Simulation summary

With PBEsol, we obtain for Ta2W3CN4 (space group P-6m2, hexagonal) a unit cell volume of 104.4 Å³ and a number of formula units Z of 1.

Calculations on In2CuAg (space group Pm, monoclinic) with PBEsol yield a unit cell volume of 75.90 Å³, a number of formula units Z of 1 and a volume per atom of 18.98 Å³.

With r²SCAN, we obtain for ScNiSn2 (space group Cmcm, orthorhombic) a unit cell volume (Z = 4) of 331.0 Å³.

With PET-OMAD-S (machine-learned potential), we obtain for Cd4S3Se (space group P3m1, trigonal) a unit cell volume of 204.4 Å³, a number of formula units Z of 1 and a volume per atom of 25.56 Å³.

Calculations on Ba2SiSe4 (space group P21/m, monoclinic) with r2SCAN+rVV10 yield a unit cell volume (14 atoms) of 420.7 Å³.

With PET-OMat-S (machine-learned potential), we obtain for Mn4Co3Fe (space group P4/mmm, tetragonal) a unit cell volume of 91.23 Å³ and a number of formula units Z of 1.

Calculations on ReBeB4 (space group P-6m2, hexagonal) with r²SCAN yield a unit cell volume of 48.00 Å³ and a number of formula units Z of 1.

With PBE, we obtain for SmYFe8B2 (space group P6/mmm) a unit cell volume of 157.6 Å³ and a number of formula units Z of 1.

Calculations on LiAlSiO4 (space group I-4, tetragonal) with r²SCAN yield a unit cell volume (14 atoms) of 159.6 Å³.

Calculations on LiNCO (space group Cmcm) with r2SCAN+D4 yield a unit cell volume (Z = 4) of 170.2 Å³ and a volume per atom of 10.64 Å³.

Calculations on Ca6As2PS (space group P21/c) with r2SCAN+rVV10 yield a unit cell volume of 545.0 Å³, a number of atoms in the cell of 20 and a volume per atom of 27.25 Å³.

With PBE0, we obtain for Cs2ZnGe3S8 (space group P21/c, monoclinic) (remark: it relaxed far from the starting structure) a unit cell volume (56 atoms) of 1692 Å³.